Simulation summary

1. m-ZrO2, C–N complex (C_O–N_O): HSE06 (remark: C_O–N_O(+7) may not be converged; C_O(+6) may not be converged; a level of C_O–N_O may be missing) Eb (> 0 is attractive) for Fermi level at the host's own trapped hole's level -4.64 eV
2. monoclinic HfO2, Sc–Y complex (Sc_Hf–Y_Hf): HSE06 Eb (> 0 is attractive) for Sc_Hf⁰ + Y_Hf⁰ → (Sc_Hf-Y_Hf)⁰ 1.13 eV, Eb (> 0 is attractive) for Sc_Hf⁻ + Y_Hf⁻ → (Sc_Hf-Y_Hf)²⁻ -0.17 eV